Calculated properties

When BaSiSe3 (space group C2/m) is calculated with DFT-r2SCAN, the unit cell volume is 583.5 Å³ and the number of atoms in the cell is 20.

When Al₂SiO₅ (space group C2/c, No. 15) is calculated with DFT-HSE06, the unit cell volume is 268.5 Å³, the number of atoms in the cell is 32 and the volume per atom is 8.390 Å³.

We ran TPSS on In₂Ni₃Se₂ (space group R3̄m, No. 166) and found that its unit cell volume (hexagonal axes) is 356.3 Å³ and its number of atoms in the cell is 21.

We ran rev-vdW-DF2 on Ti₃SSe₃Te₂ (space group P3m1, No. 156) and found that its unit cell volume (9 atoms) is 209.4 Å³.

We ran TM on RhCo2Ru2Al5 (space group P4/mmm) and found that its unit cell volume (10 atoms) is 124.6 Å³.

When TiRbCsBr₃I₃ (space group C2, No. 5) is calculated with PET-OMAD-S (machine-learned potential), the unit cell volume (Z = 2) is 654.8 Å³ and the volume per atom is 36.38 Å³.

When GaClF₂ (space group P2₁/c, No. 14) is calculated with r2SCAN+rVV10, the unit cell volume is 271.7 Å³ and the number of formula units Z is 4.

When CoMo₄Ti (space group C2/m, No. 12) is calculated with PET-OMat-S (machine-learned potential), the unit cell volume is 180.5 Å³ and the number of formula units Z is 2.

We ran DFT-PBEsol on YRhNiB2C (space group I-4m2) and found that its unit cell volume (12 atoms) is 135.2 Å³ and its volume per atom is 11.27 Å³.

When In₂Ti₆O (space group Fm3̄m, No. 225) is calculated with DFT-r2SCAN, the unit cell volume is 577.8 Å³ and the number of formula units Z is 4.

When V₂AuS₄ (space group Imm2, No. 44) is calculated with DFT-r2SCAN, the unit cell volume (14 atoms) is 271.3 Å³.

When Sn3GeSe4 (space group Pmc21) is calculated with r2SCAN+rVV10, the unit cell volume is 422.6 Å³ and the number of formula units Z is 2.

We ran DFT-r2SCAN on Au2AgSn (space group P-6m2) and found that its unit cell volume is 87.15 Å³ and its number of atoms in the cell is 4.

We ran PET-OMat-S (machine-learned potential) on Pt2AuAg8 (space group C2/m) and found that its unit cell volume (22 atoms) is 379.8 Å³ and its volume per atom is 17.26 Å³.

We ran rVV10 on neon (Ne) (space group Fm3̄m, No. 225) and found that its unit cell volume (4 atoms) is 72.44 Å³.

When ordered Sn₀.₂₅Ge₀.₂₅Si₀.₅O₂ (space group Pm, No. 6) is calculated with DFT-r2SCAN, the unit cell volume (12 atoms) is 110.5 Å³.

We ran DFT-PBE on τ2-Al₉Cr₃Si and found that its unit cell volume (Z = 2) is 382.2 Å³.

When Tb₅AsSe₅ (space group C2/m, No. 12) is calculated with r2SCAN+rVV10, the unit cell volume is 569.1 Å³ and the number of atoms in the cell is 22.

When Mg2ZnO3 (space group Ama2) is calculated with rigid-ion Morse (force field), the unit cell volume (24 atoms) is 354.5 Å³.

We ran DFT-PBE on TlNi₂S₂ (space group I4/mmm, No. 139) and found that its unit cell volume (10 atoms) is 187.0 Å³ and its volume per atom is 18.70 Å³.

We ran DFT-r2SCAN on TaCs₃SeTe₃ (space group R3m, No. 160) and found that its unit cell volume (hexagonal axes, Z = 3) is 1143 Å³.

When Ni5Pt4 (space group I4/mmm) is calculated with DFT-r2SCAN, the unit cell volume (18 atoms) is 231.5 Å³ and the volume per atom is 12.86 Å³.

We ran DFT-r2SCAN on CuNi₃Co₂ (space group P4/mmm, No. 123) and found that its unit cell volume (Z = 1) is 64.26 Å³.

When Ga₂MnF₆ (space group C2/c, No. 15) is calculated with DFT-r2SCAN, the unit cell volume (36 atoms) is 535.0 Å³ and the volume per atom is 14.86 Å³.